Computed values

r²SCAN gives a self-trapped hole in LiCuO in I4/mmm, #139 (remark: no self-trapped carrier was found) a trapping energy of 0.00 eV.
r2SCAN+rVV10 gives a self-trapped hole in Ag₂InAlTe₄ in I-4, #82 (remark: no self-trapped carrier was found) a trapping energy of 0.00 eV.
r²SCAN predicts that a self-trapped hole in CaMgSi in Pnma (remark: no self-trapped carrier was found) has a trapping energy of 0.00 eV.
r²SCAN gives a self-trapped hole in K-phase YSiO₂N in C2/c, #15 (remark: By its imaginary polar vibration the perfect crystal would distort at 0 K, and these numbers are for the undistorted form) a trapping energy of 0.83 eV, a level above valence band of 2.19 eV, a distortion energy of 1.36 eV and a hopping barrier of 0.47 eV.